| crystal | space group | theory | direction-averaged hole mass m_h (harmonic mean) [m_0] |
|---|---|---|---|
| Al4PAs3 | I-42m | PBE | 0.256 |